Calculated properties

Calculations on Al2GaP3Ge3S3 in P31m, No. 157 with r2SCAN+rVV10 yield an enthalpy of mixing ΔH_mix from the P3m1 end members AlPGeS and GaPGeS of -2.916 meV atom⁻¹.